L12 Ni3Pt | r2SCAN | cell volume 47.62 Å³ | number of formula units Z 1
Co3 N3 Nb2 V4 (C2/c) | r2SCAN | cell volume (Z = 4) 533.8 Å³ | volume per atom 11.12 Å³
Cd2 Se1 Te2 Zn1 (I-4m2) | PBEsol | cell volume (12 atoms) 360.8 Å³
Pd2 Zn3 (P-3m1) | HSE06 | cell volume 81.48 Å³ | number of formula units Z 1 | volume per atom 16.30 Å³
Cd1 Pb2 Se4 Sn1 (R-3m) | r2SCAN | cell volume (hexagonal axes) 653.4 Å³ | number of atoms in the cell 24 | volume per atom 27.22 Å³
GdAgSn (P63mc) | r2SCAN | cell volume 145.2 Å³ | number of formula units Z 2
Hf2 N1 (P42/mnm) | MACE-MPA-0 (machine-learned potential) | cell volume 93.02 Å³ | number of formula units Z 2 | volume per atom 15.50 Å³
Au2 Ge1 Mg5 (Pbam) | r2SCAN | cell volume (Z = 2) 309.0 Å³ | volume per atom 19.31 Å³